r2SCAN run on CaCoZn in Cm finished: elastic constant (C44) = 57.5 GPa, elastic constant (C55) = 21.8 GPa, elastic constant (C66) = 20.6 GPa, elastic constant (C15) = -1.8 GPa, elastic constant (C25) = 7.5 GPa, elastic constant (C35) = 3.4 GPa
r²SCAN+rVV10 run on zinc indium silicon magnesium oxide glass (Zn0.46In0.26Si0.15Mg0.13O1.28) (remark: a learned potential made the glass; this method failed its lab check; its conductivities tend to be low) finished: Allen-Feldman thermal conductivity (600 K) = 0.839 W/(m K)
r²SCAN with HSE06 band edges run on roquesite (copper indium disulfide), Sn on the In site (Sn_In) finished: transition level above valence band (+1/0) = 1.14 eV, transition level below conduction band (+1/0) = 0.05 eV
PBEsol run on Cd2Ni2Pt2TiZr in P-4m2, m/n superlattice, m = 1, n = 1 finished: volume = 15.5 Å³/atom
r2SCAN run on Sn2IrLa6 in P-62m finished: net magnetic moment = 0.00 μB/atom
r2SCAN run on YBO2Se in Cmc21 finished: electron Frohlich coupling = 3.26, electron polaron binding = 146 meV, electron polaron mass = 2.7 m_e, hole Frohlich coupling = 2.86, hole polaron binding = 134 meV, mean longitudinal polar phonon = 43 meV
r2SCAN run on Sr2MgIr2 in Immm finished: interband ε2 (0.5 eV) = 33, interband ε2 (0.75 eV) = 18, interband ε2 (1 eV) = 13, interband ε2 (1.25 eV) = 14, interband ε2 (1.5 eV) = 14, interband ε2 (2 eV) = 13
r2SCAN run on MnMo2WB4 in Amm2 finished: electrons per atom (filled shells, W 5d) = 4.8, band centre from the Fermi level (filled shells, W 5d) = -4.31 eV, electrons per atom (filled shells, Mo 4d) = 5.2, band centre from the Fermi level (filled shells, Mo 4d) = -3.83 eV, electrons per atom (filled shells, Mn 3d) = 5.7, band centre from the Fermi level (filled shells, Mn 3d) = -2.93 eV